| Formula | Symmetry | Method | Total magnetic moment per formula unit [μ_B] |
|---|---|---|---|
| CuGa2AsS2 | I-4m2 | HSE | 0.00 |